Within DFT (r2SCAN), Ga2GeWN4 in P3m1 is found to have a total magnetic moment of 0.00 μB/formula unit. monoclinic Fe₄Ni₃Pt in C2/m was studied in DFT (PBE) (remark: another spin order may be lower), where its total magnetic moment equals 12.77 μB/formula unit. Within DFT (r2SCAN), chalcopyrite InGaP2 in I-42d is found to have a total magnetic moment of 0.00 μB/formula unit. Within r2SCAN+rVV10, orthorhombic AgAlMg₂Se₄ in Pmn2₁ is found to have a total magnetic moment of 0.00 μB/formula unit. rhombohedral AuSc₂Zn₁₆ in R3m was studied in DFT (r2SCAN), where its total magnetic moment equals 0.00 μB/formula unit. Within DFT (r2SCAN), tetragonal FeMnS₂ in P-4m2 is found to have a total magnetic moment of 1.0 μB/formula unit. tetragonal RuTeZr in P4/nmm was studied in DFT (r2SCAN) (remark: the magnetic order is undecided), where its total magnetic moment equals 0.8 μB/formula unit. rhombohedral Mo₆O₂₇Os₂Rb₂ in R-3 was studied in r2SCAN+U, where its total magnetic moment equals 0.00 μB/formula unit.